With r²SCAN+rVV10, we obtain for gadolinium iodide (GdI3) (No. 12) an effective mass of holes at 13° to the ab-plane normal of 0.67 mₑ, a hole eff. mass (13° from a) of 2.1 mₑ and a mh* along b of 4.6 mₑ. Calculations on C8H12O6P2 (No. 14) with r²SCAN+rVV10 yield a hole eff. mass (4° from a) of 11 mₑ and a mh* along b of 14 mₑ. With r²SCAN, we obtain for Rb2KTmF6 (No. 12) a hole effective mass mh* at 12° from [001] of 12 mₑ, a m* of holes at 12° from the normal to (100) of 17 mₑ and a mh* along b of 31 mₑ. Calculations on LiSrAlSb2 (No. 156) with r²SCAN+rVV10 yield an ab-plane hole mass of 0.33 mₑ and a mh* (∥ c) of 0.66 mₑ. Calculations on CaLaTi2O6 (No. 3) with r²SCAN+U yield a mh* along a of 0.84 mₑ and a mh* along b of 7.6 mₑ. With r²SCAN, we obtain for Dy2HfS5 (No. 62) a mh* (∥ c) of 0.52 mₑ, a mh* along b of 0.79 mₑ and a mh* along a of 0.99 mₑ. With r²SCAN+rVV10, we obtain for KCrS3 (Immm) a mh* along a of 1.8 mₑ, a mh* along b of 16 mₑ and a mh* (∥ c) of 18 mₑ. With r²SCAN, we obtain for Na5AuAs2 (No. 166) an ab-plane hole mass of 0.89 mₑ and a mh* (∥ c) of 0.96 mₑ. Calculations on RuHCl6 (C2/m) with r²SCAN+rVV10 yield an effective mass of holes in a direction inclined at 3° to [101] of 1.9 mₑ, a mh* along b of 2.1 mₑ and an effective mass of holes in a direction inclined at 2° to [10−1] of 13 mₑ. With r²SCAN+rVV10, we obtain for K2NbI2Br4 (C2/m) a mh* along b of 9.3 mₑ and an out-of-plane hole effective mass (⊥ ab) of 9.7 mₑ. Calculations on Li2Hf(BO3)2 (No. 147) with r²SCAN+rVV10 yield an ab-plane hole mass of 2.3 mₑ. Calculations on AcMgH5 (No. 63) with r²SCAN yield a mh* (∥ c) of 0.57 mₑ, a mh* along a of 0.83 mₑ and a mh* along b of 4.5 mₑ. Calculations on Tl2POF5 (I4mm) with r²SCAN+rVV10 yield an ab-plane hole mass of 0.98 mₑ and a mh* (∥ c) of 3.6 mₑ. Calculations on Cs2Mg(SeO4)2·6H2O Tutton's salt with r²SCAN yield a mh* along b of 23 mₑ and a m* of holes at 13° from the normal to (100) of 29 mₑ. With r²SCAN, we obtain for V2Te2O9 (No. 14) a mh* along b of 1.4 mₑ, a mh* (∥ c) of 1.5 mₑ and a hole effective mass perpendicular to the bc plane of 4.0 mₑ. With r²SCAN, we obtain for K3Sr2NpO6 (No. 12) an effective mass of holes in a direction inclined at 8° to [10−1] of 16 mₑ and an effective mass of holes in a direction inclined at 5° to [101] of 25 mₑ.